We ran PET-OMat-S (machine-learned potential) on hexagonal Cr5W2N7 (P-6m2) and found that its cell volume V is 124.1 Å³ and its number of formula units Z is 1.
When CdV4GaC2 (P-6m2) is calculated with DFT-HSE06, the unit cell volume (Z = 1) is 98.28 Å³.